First-principles data

crystal, symmetry, functional, E_f [eV atom⁻¹]
BaSrCdTe3, Pnma, r2SCAN+rVV10, -1.52
RbCu2P, R-3m, DFT (r2SCAN), -0.20